DFT results

Rb2Ni3S4 (Fmmm) by DFT (r2SCAN) → 50 K vibrational entropy 39.6 J/(mol K), 100 K vibrational entropy 103.5 J/(mol K), 200 K vibrational entropy 211.5 J/(mol K), 298 K vibrational entropy 288.9 J/(mol K), 600 K vibrational entropy 438.3 J/(mol K), 1000 K vibrational entropy 550.8 J/(mol K)
Co(SO4)2 (C2/m) by r2SCAN+U+rVV10 → 50 K vibrational entropy 18 J/(mol K), 100 K vibrational entropy 50 J/(mol K), 200 K vibrational entropy 116 J/(mol K), 298 K vibrational entropy 176 J/(mol K), 600 K vibrational entropy 320 J/(mol K), 1000 K vibrational entropy 446 J/(mol K)
MgGaAlO4 (P4122) by DFT (r2SCAN) → 50 K vibrational entropy 2.1 J/(mol K), 100 K vibrational entropy 12.6 J/(mol K), 200 K vibrational entropy 51.8 J/(mol K), 298 K vibrational entropy 93.1 J/(mol K), 600 K vibrational entropy 192.5 J/(mol K), 1000 K vibrational entropy 276.5 J/(mol K)
Ca3V2O3S4 (P63) by DFT (r2SCAN) → 50 K vibrational entropy 25 J/(mol K), 100 K vibrational entropy 90 J/(mol K), 200 K vibrational entropy 216 J/(mol K), 298 K vibrational entropy 312 J/(mol K), 600 K vibrational entropy 502 J/(mol K), 1000 K vibrational entropy 649 J/(mol K)
BaEr2Se4 (Pnma) by r2SCAN+rVV10 → 50 K vibrational entropy 39.9 J/(mol K), 100 K vibrational entropy 114.1 J/(mol K), 200 K vibrational entropy 219.1 J/(mol K), 298 K vibrational entropy 285.6 J/(mol K), 600 K vibrational entropy 405.3 J/(mol K), 1000 K vibrational entropy 494.2 J/(mol K)
wurtzite AlP by DFT (r2SCAN) → 50 K vibrational entropy 1.8 J/(mol K), 100 K vibrational entropy 8.8 J/(mol K), 200 K vibrational entropy 25.8 J/(mol K), 298 K vibrational entropy 40.8 J/(mol K), 600 K vibrational entropy 72.0 J/(mol K), 1000 K vibrational entropy 96.8 J/(mol K); vs observed: AlP (zincblende, F-43m): standard entropy 47.3 J/(mol K) (298.15 K)
CrVO3 (R3c) by r2SCAN+U → 50 K vibrational entropy 1.5 J/(mol K), 100 K vibrational entropy 10.0 J/(mol K), 200 K vibrational entropy 40.5 J/(mol K), 298 K vibrational entropy 72.5 J/(mol K), 600 K vibrational entropy 145.5 J/(mol K), 1000 K vibrational entropy 206.0 J/(mol K)
Cs2Mn3Te4 (Ibam) by r2SCAN+rVV10 → 50 K vibrational entropy 90.0 J/(mol K), 100 K vibrational entropy 196.2 J/(mol K), 200 K vibrational entropy 333.0 J/(mol K), 298 K vibrational entropy 419.4 J/(mol K), 600 K vibrational entropy 573.3 J/(mol K), 1000 K vibrational entropy 687.6 J/(mol K)
Cs3NaCr2O8 (P-3m1) by DFT (r2SCAN) → 50 K vibrational entropy 78 J/(mol K), 100 K vibrational entropy 179 J/(mol K), 200 K vibrational entropy 325 J/(mol K), 298 K vibrational entropy 427 J/(mol K), 600 K vibrational entropy 637 J/(mol K), 1000 K vibrational entropy 806 J/(mol K)
CaAl2SiO6 (Cc) by DFT (r2SCAN) → 50 K vibrational entropy 3 J/(mol K), 100 K vibrational entropy 21 J/(mol K), 200 K vibrational entropy 77 J/(mol K), 298 K vibrational entropy 134 J/(mol K), 600 K vibrational entropy 270 J/(mol K), 1000 K vibrational entropy 388 J/(mol K); vs observed: CaAl2SiO6 (calcium-aluminium pyroxene, C2/c): standard entropy 34.6 cal/(mol K) (298 K)
melilite-type Ba2MgGe2O7 by DFT (r2SCAN) → 50 K vibrational entropy 26 J/(mol K), 100 K vibrational entropy 84 J/(mol K), 200 K vibrational entropy 188 J/(mol K), 298 K vibrational entropy 272 J/(mol K), 600 K vibrational entropy 452 J/(mol K), 1000 K vibrational entropy 598 J/(mol K)
LaTa(PO4)2(SO4) (Cc) by DFT (r2SCAN) → 50 K vibrational entropy 36 J/(mol K), 100 K vibrational entropy 100 J/(mol K), 200 K vibrational entropy 221 J/(mol K), 298 K vibrational entropy 320 J/(mol K), 600 K vibrational entropy 546 J/(mol K), 1000 K vibrational entropy 743 J/(mol K)
MgZn2-type HoRe2 by DFT (r2SCAN) → 50 K vibrational entropy 13.2 J/(mol K), 100 K vibrational entropy 43.5 J/(mol K), 200 K vibrational entropy 88.2 J/(mol K), 298 K vibrational entropy 116.4 J/(mol K), 600 K vibrational entropy 168.0 J/(mol K), 1000 K vibrational entropy 205.8 J/(mol K)
eulytite (Bi4Si3O12) by DFT (r2SCAN) → 50 K vibrational entropy 44 J/(mol K), 100 K vibrational entropy 129 J/(mol K), 200 K vibrational entropy 283 J/(mol K), 298 K vibrational entropy 408 J/(mol K), 600 K vibrational entropy 680 J/(mol K), 1000 K vibrational entropy 906 J/(mol K)
BaCe2O4 (Pnma) by r2SCAN+U → 50 K vibrational entropy 19.6 J/(mol K), 100 K vibrational entropy 62.3 J/(mol K), 200 K vibrational entropy 140.7 J/(mol K), 298 K vibrational entropy 198.8 J/(mol K), 600 K vibrational entropy 313.6 J/(mol K), 1000 K vibrational entropy 400.4 J/(mol K)
Sr2Bi2Ti2OF2 (I4/mmm) by DFT (r2SCAN) → 50 K vibrational entropy 35.1 J/(mol K), 100 K vibrational entropy 102.6 J/(mol K), 200 K vibrational entropy 214.2 J/(mol K), 298 K vibrational entropy 293.4 J/(mol K), 600 K vibrational entropy 442.8 J/(mol K), 1000 K vibrational entropy 556.2 J/(mol K)
ordered InAs0.5P0.5 (P-4m2) by r2SCAN+rVV10 → 50 K vibrational entropy 10.6 J/(mol K), 100 K vibrational entropy 26.6 J/(mol K), 200 K vibrational entropy 52.2 J/(mol K), 298 K vibrational entropy 70.0 J/(mol K), 600 K vibrational entropy 103.4 J/(mol K), 1000 K vibrational entropy 128.6 J/(mol K)
ZnBeS2 (Pna21) by DFT (r2SCAN) → 50 K vibrational entropy 5.6 J/(mol K), 100 K vibrational entropy 22.0 J/(mol K), 200 K vibrational entropy 58.0 J/(mol K), 298 K vibrational entropy 87.6 J/(mol K), 600 K vibrational entropy 150.0 J/(mol K), 1000 K vibrational entropy 199.2 J/(mol K)
As2P (C2/m) by r2SCAN+rVV10 → 50 K vibrational entropy 13.2 J/(mol K), 100 K vibrational entropy 34.2 J/(mol K), 200 K vibrational entropy 69.6 J/(mol K), 298 K vibrational entropy 95.4 J/(mol K), 600 K vibrational entropy 144.9 J/(mol K), 1000 K vibrational entropy 182.7 J/(mol K)
ordered Hf0.5Zr0.5S2 (C2/m) by r2SCAN+rVV10 → 50 K vibrational entropy 9.6 J/(mol K), 100 K vibrational entropy 27.0 J/(mol K), 200 K vibrational entropy 61.2 J/(mol K), 298 K vibrational entropy 87.0 J/(mol K), 600 K vibrational entropy 136.5 J/(mol K), 1000 K vibrational entropy 174.0 J/(mol K)
BaSi2O5 (Pnma) by DFT (r2SCAN) → 50 K vibrational entropy 14.4 J/(mol K), 100 K vibrational entropy 44.8 J/(mol K), 200 K vibrational entropy 101.6 J/(mol K), 298 K vibrational entropy 148.8 J/(mol K), 600 K vibrational entropy 256.8 J/(mol K), 1000 K vibrational entropy 349.6 J/(mol K); vs observed: standard entropy 154 J/(mol K) (298 K)
NASICON-type AgZr2(PO4)3 by DFT (r2SCAN) → 50 K vibrational entropy 52 J/(mol K), 100 K vibrational entropy 122 J/(mol K), 200 K vibrational entropy 254 J/(mol K), 298 K vibrational entropy 362 J/(mol K), 600 K vibrational entropy 605 J/(mol K), 1000 K vibrational entropy 814 J/(mol K)
Ba2SrRuO6 (I4/m) by DFT (r2SCAN) → 50 K vibrational entropy 35 J/(mol K), 100 K vibrational entropy 95 J/(mol K), 200 K vibrational entropy 197 J/(mol K), 298 K vibrational entropy 275 J/(mol K), 600 K vibrational entropy 433 J/(mol K), 1000 K vibrational entropy 557 J/(mol K)
IrO2 (P42/mnm) by DFT (r2SCAN) → 50 K vibrational entropy 2.1 J/(mol K), 100 K vibrational entropy 9.6 J/(mol K), 200 K vibrational entropy 28.5 J/(mol K), 298 K vibrational entropy 46.2 J/(mol K), 600 K vibrational entropy 88.5 J/(mol K), 1000 K vibrational entropy 123.9 J/(mol K); vs observed: standard entropy 51 J/(mol K) (tetragonal, 298 K)
LiC5H3O4N2·H2O (P1) by r2SCAN+rVV10 → 50 K vibrational entropy 18 J/(mol K), 100 K vibrational entropy 58 J/(mol K), 200 K vibrational entropy 135 J/(mol K), 298 K vibrational entropy 203 J/(mol K), 600 K vibrational entropy 380 J/(mol K), 1000 K vibrational entropy 553 J/(mol K)
TaNiB2 (Pnma) by DFT (r2SCAN) → 50 K vibrational entropy 3.2 J/(mol K), 100 K vibrational entropy 16.0 J/(mol K), 200 K vibrational entropy 44.8 J/(mol K), 298 K vibrational entropy 70.0 J/(mol K), 600 K vibrational entropy 128.0 J/(mol K), 1000 K vibrational entropy 176.0 J/(mol K)
Cd2Zn2Te3Se (C2) by r2SCAN+rVV10 → 50 K vibrational entropy 64.8 J/(mol K), 100 K vibrational entropy 149.6 J/(mol K), 200 K vibrational entropy 268.0 J/(mol K), 298 K vibrational entropy 344.0 J/(mol K), 600 K vibrational entropy 480.8 J/(mol K), 1000 K vibrational entropy 582.4 J/(mol K)
Ag6V2O5(AsO4)2 (C2/c) by DFT (r2SCAN) → 50 K vibrational entropy 108 J/(mol K), 100 K vibrational entropy 248 J/(mol K), 200 K vibrational entropy 472 J/(mol K), 298 K vibrational entropy 639 J/(mol K), 600 K vibrational entropy 987 J/(mol K), 1000 K vibrational entropy 1265 J/(mol K)
CdSnAsP (Cc) by r2SCAN+rVV10 → 50 K vibrational entropy 23.6 J/(mol K), 100 K vibrational entropy 56.8 J/(mol K), 200 K vibrational entropy 108.8 J/(mol K), 298 K vibrational entropy 144.4 J/(mol K), 600 K vibrational entropy 211.6 J/(mol K), 1000 K vibrational entropy 261.6 J/(mol K)
Ta8W (I4/mmm) by DFT (r2SCAN) → 50 K vibrational entropy 38.7 J/(mol K), 100 K vibrational entropy 131.4 J/(mol K), 200 K vibrational entropy 265.5 J/(mol K), 298 K vibrational entropy 351.0 J/(mol K), 600 K vibrational entropy 504.9 J/(mol K), 1000 K vibrational entropy 619.2 J/(mol K)
SrB2S4 (P21/c) by DFT (r2SCAN) → 50 K vibrational entropy 14.7 J/(mol K), 100 K vibrational entropy 45.5 J/(mol K), 200 K vibrational entropy 104.3 J/(mol K), 298 K vibrational entropy 153.3 J/(mol K), 600 K vibrational entropy 258.3 J/(mol K), 1000 K vibrational entropy 343.0 J/(mol K)
K2NbCl6 (P4/mnc) by r2SCAN+rVV10 → 50 K vibrational entropy 62.1 J/(mol K), 100 K vibrational entropy 148.5 J/(mol K), 200 K vibrational entropy 272.7 J/(mol K), 298 K vibrational entropy 355.5 J/(mol K), 600 K vibrational entropy 507.6 J/(mol K), 1000 K vibrational entropy 621.0 J/(mol K)